First-principles data

crystal	symmetry	functional	remark	result
Sn3Si5C4	P3m1	GGA-PBE	-	cell volume V (12 atoms) 200.3 Å³
orthorhombic BaPdGaGe2 (barium palladium gallium germanide)	No. 42	r²SCAN	-	unit-cell volume 437.3 Å³; number of formula units Z 4
monoclinic Ba2AlSnAs (barium aluminum tin arsenide)	No. 11	r²SCAN	-	unit cell volume (Z = 2) 364.8 Å³; volume per atom 36.48 Å³
orthorhombic YZn2 intermetallic	No. 74	GGA-PBE	-	unit cell volume (Z = 4) 241.7 Å³
tetragonal Mg4ZrAg intermetallic	No. 123	r²SCAN	-	unit-cell volume 124.5 Å³; number of formula units Z 1
hexagonal SnC (tin monocarbide)	No. 194	PET-OMat-S+D3(BJ) (machine-learned potential)	-	unit cell volume (4 atoms) 84.71 Å³
L12 Pt3Sn	Pm-3m	GGA-PBEsol	-	cell volume 64.10 Å³; number of atoms in the cell 4
YPd2Si	P63/mmc	GGA-PBEsol	-	volume of the conventional unit cell (8 atoms) 140.6 Å³
orthorhombic La5Pd2Al3 intermetallic	No. 63	r²SCAN	-	volume of the conventional unit cell 1087 Å³; number of formula units Z 4
monoclinic ScAl3Ir2CoNi	No. 8	SevenNet-0 (machine-learned potential)	doubtful	cell volume V (16 atoms) 220.0 Å³; volume per atom 13.75 Å³
tetragonal BaCaHf2O6 (barium calcium hafnium oxide)	No. 123	GGA-PBE	-	conventional cell volume (10 atoms) 142.6 Å³
rhombohedral NiSn(BO3)2	No. 148	r²SCAN+U+rVV10	-	volume of the unit cell (hexagonal axes) 281.7 Å³; number of atoms in the cell 30; volume per atom 9.390 Å³
orthorhombic LiPbCl3 (lithium lead chloride)	No. 62	r²SCAN	-	cell volume (Z = 4) 456.8 Å³
delta′-niobium(III) nitride	No. 194	GGA-PBE	-	unit cell volume 42.87 Å³; number of formula units Z 2; volume per atom 10.72 Å³
Sc3Zr6Ga2Ge6Te	Pmmn	r²SCAN+rVV10	-	volume of the unit cell 700.9 Å³; number of formula units Z 2
C15 LuNi2	-	GGA-PBEsol	-	cell volume V 337.8 Å³; number of atoms in the cell 24
PtRuAgAl	F-43m	GGA-PBE	-	volume of the unit cell 242.4 Å³; number of atoms in the cell 16; volume per atom 15.15 Å³
tetragonal YAsTe	No. 129	r²SCAN+rVV10	-	unit cell volume 149.4 Å³; number of atoms in the cell 6
monoclinic Ti3SnO8 (titanium tin oxide)	No. 12	r²SCAN	-	cell volume V (24 atoms) 261.1 Å³
cubic LiZrIrSi (lithium zirconium iridium silicide)	No. 216	SCAN+rVV10	-	volume of the unit cell 231.7 Å³; number of atoms in the cell 16
tetragonal CdPbSb2 (cadmium lead antimonide)	No. 122	MACE-MPA-0 (machine-learned potential)	-	unit cell volume 585.5 Å³; number of atoms in the cell 16
orthorhombic InB3Sb2As2	No. 38	GGA-PBEsol	-	unit cell volume 303.6 Å³; number of atoms in the cell 16; volume per atom 18.97 Å³
SrAl2Te4	I422	PBEsol+D3(BJ)	-	unit cell volume (Z = 2) 426.3 Å³; volume per atom 30.45 Å³
La2Co2Te	P63/mmc	r²SCAN	-	unit-cell volume 256.8 Å³; number of atoms in the cell 10